Simulation summary

NiSeO2 (P1) by r2SCAN+U → nearest-neighbour bond length d(Se–O) 1.69 Å, nearest-neighbour bond length d(Ni–O) 1.94 Å
Sr5Mg4Al (P4/mmm) by r2SCAN → EFG V$_{zz}$ (Al) -0.73 ×10²¹ V/m², Al quadrupolar asymmetry parameter η$_{Q}$ 0.00, absolute value of eQV_zz/h at the aluminum nucleus 2.59 MHz, max. NQR freq. (Al) 0.776 MHz
HfV$_{6}$Mn$_{2}$ (C2/m) by PBEsol → wavenumber of the lowest-lying optical phonon at the Brillouin zone centre (negative if imaginary) 79.55 cm⁻¹
ZrSnGe$_{2}$O$_{8}$ (Cmmm), SL with (m, n) = (1, 1) by r2SCAN → mean atomic volume 10.9 Å³/atom
MgFe2CoC (P4/mmm) by r2SCAN → EFG V$_{zz}$ (Co) -4.27 ×10²¹ V/m², Co quadrupolar asymmetry parameter η$_{Q}$ 0.59, absolute value of eQV_zz/h at the cobalt nucleus 43.3 MHz, max. NQR freq. (Co) 8.95 MHz, EFG V$_{zz}$ (C) 0.55 ×10²¹ V/m², C quadrupolar asymmetry parameter η$_{Q}$ 0.41
HfZrAg (P4/nmm) by PBEsol → compression modulus 111 GPa
RuVO5 (Pmm2) by r2SCAN+rVV10 → ρ$_{calc}$ 4.56 g/cm3, cohesion energy 5.37 eV/atom
TiNiIrSn (I-4m2) by HISS → wavenumber of the lowest-lying optical phonon at the Brillouin zone centre (negative if imaginary) 127.3 cm⁻¹
CaAl (Pbcm) by r2SCAN → average partial charge on calcium by Bader partitioning 1.27 e, average partial charge on aluminum by Bader partitioning -1.27 e
MgCr$_{4}$Se$_{8}$ (F$\bar{4}$3m) by r2SCAN → magnetic moment per atom 0.77 Bohr magnetons per atom
GeSe0.875Te0.125 (Pnma), random alloy by r2SCAN+rVV10 → energy of mixing 7.8 meV per atom, regular-solution interaction parameter 0.142 eV per shared site, ρ$_{calc}$ 5.38 g/cm3, excess volume relative to Vegard's law 1.2 %
hexagonal gallium nitride, Ca$_\text{Ga}$–C$_\text{Ga}$ center by HSE06 → (+1/0) CTL above the VBM 0.82 eV, (+1/0) CTL below the CBM 2.38 eV
ScInAl$_{2}$N$_{4}$ (P$\bar{4}$m2), +1.2% biaxial strain parallel to (100) by r2SCAN → E$_{strain}$ 3.821 meV per atom, mean biaxial stress (tension positive) 4.162 GPa
RbIn2As2 (C2/m) by r2SCAN+rVV10 → ρ$_{calc}$ 5.14 g/cm3, energy above the convex hull of competing phases 60 meV per atom, cohesion energy 2.87 eV/atom, electronic density of states at the Fermi level N(E$_{F}$) 0.18 per eV per atom
yttrium oxyfluoride (YOF) (Pnma) by r2SCAN → Y RMS displacement per axis at 0 K 0.034 Å, O RMS displacement per axis at 0 K 0.054 Å, F RMS displacement per axis at 0 K 0.058 Å
Mg2V2O7 (P-1), interstitial H by DD-RSH-CAM → zero-phonon line for hole capture in charge state -1 3.33 eV, lattice relaxation energy for hole capture by the -1 charge state 1.51 eV, emission maximum assuming radiative hole capture by a center of charge -1 1.82 eV, emission FWHM at room temperature for hole capture in charge state -1 0.88 eV
HfTi$_{5}$C$_{6}$ (C2/m) by r2SCAN → average partial charge on hafnium by Bader partitioning 2.02 e, average partial charge on titanium by Bader partitioning 1.79 e, average partial charge on carbon by Bader partitioning -1.83 e
barium metatantalate (BaTa$_{2}$O$_{6}$) (P$\bar{3}$1m), Ta$_\text{i}$, at the chemical potential limit most favorable to the defect by r2SCAN with HSE06 band edges → formation energy at the VBM for charge state +5 -14.85 eV, formation energy at the VBM for charge state +4 -11.56 eV, formation energy at the VBM for charge state +3 -8.11 eV, formation energy at the VBM for charge state +2 -4.21 eV, formation energy at the VBM for charge state +1 0.09 eV, formation energy at the VBM for charge state 0 5.07 eV
KNaNbCl$_{6}$ (P$\bar{3}$1c) by r2SCAN+rVV10 → magnetization 0.046 T
SrY2Si6 (P6/mmm) by r2SCAN → bulk resistivity times mean free path along the axis where the product is largest 19.2 ×10⁻¹⁶ Ω m²
NaCuThS$_{3}$ (Cmcm) by r2SCAN shifted to the HSE06 gap → refractive index n (λ → ∞) 2.38, ion-clamped dielectric constant 5.68, 589 nm refractive index 2.53, Δn(λ → ∞) 0.207, birefringence value (Δn) at λ = 589 nm 0.251, Abbe value 12
YScAu2Ge2 (P3m1), +1.6% biaxial strain in the (0001) plane, other dimensions held by rev-vdW-DF2 → E$_{strain}$ 8.300 meV per atom, mean biaxial stress (tension positive) 4.122 GPa
NaHgF3 (P213) by r2SCAN → c$_{v}$ at 298 K 0.407 J/g·K
CsMnCrF6 (P312) by r2SCAN+U → separation of the two highest valence bands in the VBM spin channel 0.00 eV, splitting between the highest spin-up and highest spin-down valence states 2.77 eV
Ag2CdSnSe2S2 (Fmm2), holes by HSE06 + spin-orbit coupling → highest power factor normalised by the relaxation time at room temperature 14 ×10¹⁰ W/(m K² s), highest power factor normalised by the relaxation time at 600 K 36 ×10¹⁰ W/(m K² s), highest power factor normalised by the relaxation time at 900 K 58 ×10¹⁰ W/(m K² s)
TlScSiS4 (P21/m) by r2SCAN → mean atomic volume 23.6 Å³/atom
In$_{3}$B$_{2}$As$_{4}$Sb (Cm) by HSE06 (remark: doubtful: it includes the strain energy of another functional's geometry) → formation energy per atom 0.00 eV/atom
Ca3Pd5Zn2 (P4/mbm) by r2SCAN → average partial charge on calcium by Bader partitioning 1.38 e, average partial charge on palladium by Bader partitioning -0.90 e, average partial charge on zinc by Bader partitioning 0.17 e
MgAlVO4 (Imma) by r2SCAN + spin-orbit coupling → local orbital moment on V with [−0.02 0 1] as the spin quantisation axis -0.038 Bohr magnetons, m$_{orb}$(V) for M ∥ b -0.028 Bohr magnetons
MgZnSeS (P3m1), Se on S's site by r2SCAN with HSE06 band edges (remark: Its formation energy is below zero at every Fermi level, so either the crystal takes up this defect in bulk, or a competing phase that would limit it isn't listed) → number of unpaired electrons (q = +1) 1, number of unpaired electrons (q = 0) 0.00
Ti4N5 (I4/m) by r2SCAN → r2SCAN square-wire resistivity ρ (w = 8 nm, T = 300 K, any SOC correction included) 79.4 μΩ-cm, r2SCAN Drude scattering time τ of electrons at room temperature, including any SOC correction 4.9 fs, electrical resistivity due to phonon scattering at 77 K in the Ziman approximation, using r2SCAN with any correction for spin-orbit interaction 10.97 μΩ-cm, r2SCAN plasma frequency 3.56 eV, d ln ρ$_{e}$-ph/dT at room temperature (r2SCAN, SOC-corrected where applicable) 0.404 % per K, resistivity anisotropy ρ$_{max}$/ρ$_{min}$ (r2SCAN, with any spin-orbit correction) 1.40
MnGeI$_{4}$ (C2/m) by r2SCAN+U+rVV10 shifted to the HSE06 gap → refractive index n (λ → ∞) 2.49, ion-clamped dielectric constant 6.19, 589 nm refractive index 2.69, Δn(λ → ∞) 0.112, birefringence value (Δn) at λ = 589 nm 0.163, Abbe value 9.2